Simulation summary

formula; space group; method; volume of the unit cell [Å³]; number of formula units Z
Ru3Ir; Pm-3m; rMS-RPBEl; 54.46; 1